Calculated properties

Q: What does r2SCAN + spin-orbit coupling give for MoMnRhGe (space group F$\bar{4}$3m)?
A: The orbital moment μ$_L$ of Mo for spins parallel to the a axis is 0.007 μ_B, the orbital moment μ$_L$ of Mn for spins parallel to the a axis is 0.018 μ_B and the orbital moment μ$_L$ of Rh for spins parallel to the a axis is -0.006 μ_B.

Q: What does DFT-r2SCAN give for ScMgCo (space group Cmcm)?
A: The enthalpy of formation is -0.1 eV/atom.

Task: estimate the DFT-r2SCAN result for Sr2Ir4GeAs3 (space group P-4m2).
Answer: compression modulus 141 GPa

Q: What does r2SCAN+D3(BJ)-ATM give for RbH2SeI (space group Pmma)?
A: The hole conductivity effective mass (directional harmonic mean) is 1.006 m0.

Task: estimate the r2SCAN+rVV10 result for C5H14AsF3O2P2 (space group P-1).
Answer: compression modulus 16 GPa

Task: estimate the HSEsol result for Pd4Al7Co (space group Fd-3m) (far pair) (remark: doubtful: it includes the strain energy of another functional's geometry).
Answer: pair interaction energy (negative = attractive) -0.225 eV

Q: What does r2SCAN + spin-orbit coupling give for holes in KNbF6 (space group P42/mcm) (remark: The holes are so heavy that they may hop rather than move in bands, which the calculation assumes)?
A: The Seebeck coefficient (1e+18 cm⁻³ doping, 900 K) is 933 μV/K, the Seebeck coefficient (1e+19 cm⁻³ doping, 900 K) is 735 μV/K, the Seebeck coefficient (1e+20 cm⁻³ doping, 900 K) is 536 μV/K and the Seebeck coefficient (1e+21 cm⁻³ doping, 900 K) is 340 μV/K.

Task: estimate the DFT-r2SCAN result for Ti5Al6 (space group Cmmm).
Answer: theoretical density 3.731 g/cc, mean nearest-neighbor separation 2.631 Å, a-axis lattice constant 4.218 Å, cell length b 28.41 Å, unit-cell parameter c 2.980 Å and d$_{avg}$ (Al site to first-shell neighbours) 2.542 Å

Task: estimate the DFT-r2SCAN result for ZrGa (space group I4$_1$/amd).
Answer: electron-phonon interaction constant λ$_{el}$-ph 0.26, relative contribution of the three lowest phonon branches to λ 27 %, superconducting critical temperature T$_c$ 0.00 K, superconducting Tc from anisotropic theory 0.00 K, electronic heat capacity coefficient renormalised by electron-phonon coupling 2.7 mJ/(K² mol of formula units) and DOS at E$_F$ summed over both spin channels 0.46 per eV per atom

Task: estimate the r2SCAN+U result for Rb$_3$PuF$_6$ (space group C2).
Answer: energy above the convex hull 37 meV atom⁻¹ and theoretical density 4.64 g/cc

Task: estimate the DFT-r2SCAN result for VCoSiGe (space group P2$_1$/m) (superlattice period 2 + 2).
Answer: enthalpy of formation -0.2 eV/atom

Q: What does DFT-r2SCAN give for YMg$_5$Ir (space group Cmcm)?
A: The compression modulus is 57 GPa.